DFT results

Calculations on BaSrLa2F10 (C2) with DFT (PBEsol) (remark: doubtful: the cell and its end members may not have kept one structure) yield a ΔH_mix relative to BaLaF5 (C2/c) and SrLaF5 (C2/c) of 2.264 meV per atom.